| crystal | space group | method | remark | E − E(Cm order, 58% unlike pairs) [meV per atom] |
|---|---|---|---|---|
| ordered TaSe$_{0.75}$S$_{1.25}$ | R3m | PET-MAD-S 1.6 (machine-learned potential) | doubtful: it includes the strain energy of another functional's geometry | 2.158 |